At the DFT-r2SCAN level, CaMnTa2N4 [Cmcm] shows a zz component of the Ca electric-field-gradient tensor in its principal axis system of 3.47 ×10²¹ V/m², an EFG asymmetry parameter η at the Ca site of 0.32, a modulus of the calcium nuclear quadrupole coupling e²Qq/h of 3.42 MHz, a highest NQR transition frequency for Ca of 0.725 MHz, a zz component of the Mn electric-field-gradient tensor in its principal axis system of -2.25 ×10²¹ V/m² and an EFG asymmetry parameter η at the Mn site of 0.77. According to DFT-r2SCAN, NaTlW2O8 [P2/c] has a zz component of the Na electric-field-gradient tensor in its principal axis system of -0.59 ×10²¹ V/m², an EFG asymmetry parameter η at the Na site of 0.21, a modulus of the sodium nuclear quadrupole coupling e²Qq/h of 1.48 MHz, a highest NQR transition frequency for Na of 0.747 MHz, a zz component of the Tl electric-field-gradient tensor in its principal axis system of -15.4 ×10²¹ V/m² and an EFG asymmetry parameter η at the Tl site of 0.99. At the r2SCAN+rVV10 level, GaNH2 [P3m1] shows a zz component of the Ga electric-field-gradient tensor in its principal axis system of -5.92 ×10²¹ V/m², an EFG asymmetry parameter η at the Ga site of 0.00, a modulus of the gallium nuclear quadrupole coupling e²Qq/h of 24.5 MHz, a highest NQR transition frequency for Ga of 12.2 MHz, a zz component of the N electric-field-gradient tensor in its principal axis system of 2.66 ×10²¹ V/m² and an EFG asymmetry parameter η at the N site of 0.00. At the DFT-r2SCAN level, Zr3Ta2C5 [R-3m] shows a zz component of the Ta electric-field-gradient tensor in its principal axis system of -5.43 ×10²¹ V/m², an EFG asymmetry parameter η at the Ta site of 0.00, a modulus of the tantalum nuclear quadrupole coupling e²Qq/h of 416 MHz and a highest NQR transition frequency for Ta of 89.2 MHz. According to r2SCAN+U, Ca2RhPuO6 [P21/c] has a zz component of the Ca electric-field-gradient tensor in its principal axis system of -2.49 ×10²¹ V/m², an EFG asymmetry parameter η at the Ca site of 0.56, a modulus of the calcium nuclear quadrupole coupling e²Qq/h of 2.45 MHz, a highest NQR transition frequency for Ca of 0.509 MHz, a zz component of the Rh electric-field-gradient tensor in its principal axis system of 0.82 ×10²¹ V/m² and an EFG asymmetry parameter η at the Rh site of 0.65. At the DFT-r2SCAN level, SrRhIrAs2 [I-4m2] shows a zz component of the As electric-field-gradient tensor in its principal axis system of -4.36 ×10²¹ V/m², an EFG asymmetry parameter η at the As site of 0.22, a modulus of the arsenic nuclear quadrupole coupling e²Qq/h of 32.8 MHz and a highest NQR transition frequency for As of 16.5 MHz. According to r2SCAN+rVV10, C8H7NO4S [P-1] has a zz component of the N electric-field-gradient tensor in its principal axis system of -2.38 ×10²¹ V/m², an EFG asymmetry parameter η at the N site of 0.25, a modulus of the nitrogen nuclear quadrupole coupling e²Qq/h of 1.18 MHz, a highest NQR transition frequency for N of 0.956 MHz, a zz component of the S electric-field-gradient tensor in its principal axis system of -22.1 ×10²¹ V/m² and an EFG asymmetry parameter η at the S site of 0.86. According to DFT-r2SCAN, VNi2Al3 [P4/mmm] has a zz component of the V electric-field-gradient tensor in its principal axis system of 1.39 ×10²¹ V/m², an EFG asymmetry parameter η at the V site of 0.00, a modulus of the vanadium nuclear quadrupole coupling e²Qq/h of 1.75 MHz, a highest NQR transition frequency for V of 0.376 MHz, a zz component of the Ni electric-field-gradient tensor in its principal axis system of 1.55 ×10²¹ V/m² and an EFG asymmetry parameter η at the Ni site of 0.00. At the DFT-r2SCAN level, TiSnSe2 [R-3m] shows a zz component of the Se electric-field-gradient tensor in its principal axis system of 7.31 ×10²¹ V/m² and an EFG asymmetry parameter η at the Se site of 0.00. According to DFT-r2SCAN, Ac2Pa2O7 [Fd-3m] has a zz component of the Ac electric-field-gradient tensor in its principal axis system of -27.2 ×10²¹ V/m² and an EFG asymmetry parameter η at the Ac site of 0.00. At the r2SCAN+rVV10 level, Ba2LaMnSe5 [Cmc2_1] shows a zz component of the La electric-field-gradient tensor in its principal axis system of 4.74 ×10²¹ V/m², an EFG asymmetry parameter η at the La site of 0.68, a modulus of the lanthanum nuclear quadrupole coupling e²Qq/h of 23.6 MHz, a highest NQR transition frequency for La of 4.81 MHz, a zz component of the Mn electric-field-gradient tensor in its principal axis system of -5.26 ×10²¹ V/m² and an EFG asymmetry parameter η at the Mn site of 0.79. At the r2SCAN+U level, NaLi3NiTeO6 [C2] shows a zz component of the Na electric-field-gradient tensor in its principal axis system of 0.70 ×10²¹ V/m², an EFG asymmetry parameter η at the Na site of 0.46, a modulus of the sodium nuclear quadrupole coupling e²Qq/h of 1.76 MHz, a highest NQR transition frequency for Na of 0.912 MHz, a zz component of the Ni electric-field-gradient tensor in its principal axis system of 1.09 ×10²¹ V/m² and an EFG asymmetry parameter η at the Ni site of 0.32. According to r2SCAN+rVV10, C15H10BrHgI2N3O [P2_1/m] has a zz component of the O electric-field-gradient tensor in its principal axis system of -15.5 ×10²¹ V/m², a modulus of the oxygen nuclear quadrupole coupling e²Qq/h of 9.62 MHz, a highest NQR transition frequency for O of 2.88 MHz, a zz component of the Br electric-field-gradient tensor in its principal axis system of 73.8 ×10²¹ V/m² and an EFG asymmetry parameter η at the Br site of 0.09. According to r2SCAN+rVV10, CaLa2CBi [P4/mmm] has a zz component of the Ca electric-field-gradient tensor in its principal axis system of -9.77 ×10²¹ V/m², an EFG asymmetry parameter η at the Ca site of 0.00, a modulus of the calcium nuclear quadrupole coupling e²Qq/h of 9.64 MHz, a highest NQR transition frequency for Ca of 2.07 MHz, a zz component of the La electric-field-gradient tensor in its principal axis system of -39.3 ×10²¹ V/m² and an EFG asymmetry parameter η at the La site of 0.00. According to DFT-r2SCAN, Ca3CuGa3Sn2 [P-62m] has a zz component of the Ca electric-field-gradient tensor in its principal axis system of -1.19 ×10²¹ V/m², an EFG asymmetry parameter η at the Ca site of 0.57, a modulus of the calcium nuclear quadrupole coupling e²Qq/h of 1.17 MHz, a highest NQR transition frequency for Ca of 0.243 MHz, a zz component of the Cu electric-field-gradient tensor in its principal axis system of 0.06 ×10²¹ V/m² and an EFG asymmetry parameter η at the Cu site of 0.00. According to DFT-r2SCAN, ScNiIn2 [I4/mmm] has a zz component of the Sc electric-field-gradient tensor in its principal axis system of 0.56 ×10²¹ V/m², an EFG asymmetry parameter η at the Sc site of 0.00, a modulus of the scandium nuclear quadrupole coupling e²Qq/h of 2.97 MHz, a highest NQR transition frequency for Sc of 0.637 MHz, a zz component of the Ni electric-field-gradient tensor in its principal axis system of 0.22 ×10²¹ V/m² and an EFG asymmetry parameter η at the Ni site of 0.00. According to DFT-r2SCAN, Ba2CaAlSi2 [Ibam] has a zz component of the Ba electric-field-gradient tensor in its principal axis system of -8.76 ×10²¹ V/m², an EFG asymmetry parameter η at the Ba site of 0.72, a modulus of the barium nuclear quadrupole coupling e²Qq/h of 50.0 MHz, a highest NQR transition frequency for Ba of 27.1 MHz, a zz component of the Ca electric-field-gradient tensor in its principal axis system of 3.20 ×10²¹ V/m² and an EFG asymmetry parameter η at the Ca site of 0.05. At the DFT-r2SCAN level, RbLiF3 [P2_1/c] shows a zz component of the Rb electric-field-gradient tensor in its principal axis system of -3.80 ×10²¹ V/m², an EFG asymmetry parameter η at the Rb site of 0.51, a modulus of the rubidium nuclear quadrupole coupling e²Qq/h of 12.3 MHz, a highest NQR transition frequency for Rb of 6.39 MHz, a zz component of the Li electric-field-gradient tensor in its principal axis system of -0.097 ×10²¹ V/m² and an EFG asymmetry parameter η at the Li site of 0.70. According to r2SCAN+U+rVV10, SrPb2CrCl8 [P2/m] has a zz component of the Cr electric-field-gradient tensor in its principal axis system of -8.24 ×10²¹ V/m², an EFG asymmetry parameter η at the Cr site of 0.06, a modulus of the chromium nuclear quadrupole coupling e²Qq/h of 29.9 MHz and a highest NQR transition frequency for Cr of 14.9 MHz. According to DFT-r2SCAN, Pt6Cu5B [Immm] has a zz component of the B electric-field-gradient tensor in its principal axis system of 0.76 ×10²¹ V/m², an EFG asymmetry parameter η at the B site of 0.37, a modulus of the boron nuclear quadrupole coupling e²Qq/h of 0.751 MHz and a highest NQR transition frequency for B of 0.384 MHz. At the DFT-r2SCAN level, Ba2AgAu4In3 [P-4m2] shows a zz component of the Ba electric-field-gradient tensor in its principal axis system of -2.05 ×10²¹ V/m², a modulus of the barium nuclear quadrupole coupling e²Qq/h of 11.7 MHz, a highest NQR transition frequency for Ba of 5.86 MHz, a zz component of the Ag electric-field-gradient tensor in its principal axis system of 5.22 ×10²¹ V/m² and an EFG asymmetry parameter η at the Ag site of 0.00. At the r2SCAN+rVV10 level, Zr6CI14 [Cmce] shows a zz component of the C electric-field-gradient tensor in its principal axis system of -0.74 ×10²¹ V/m² and an EFG asymmetry parameter η at the C site of 0.03. According to r2SCAN+rVV10, Ac3GeSe2 [Immm] has a zz component of the Ge electric-field-gradient tensor in its principal axis system of 2.82 ×10²¹ V/m², an EFG asymmetry parameter η at the Ge site of 0.76, a modulus of the germanium nuclear quadrupole coupling e²Qq/h of 13.4 MHz, a highest NQR transition frequency for Ge of 2.12 MHz, a zz component of the Se electric-field-gradient tensor in its principal axis system of -1.38 ×10²¹ V/m² and an EFG asymmetry parameter η at the Se site of 0.94. According to DFT-r2SCAN, Sc3Cu3GeSi2 [P-62m] has a zz component of the Si electric-field-gradient tensor in its principal axis system of -2.12 ×10²¹ V/m² and an EFG asymmetry parameter η at the Si site of 0.00.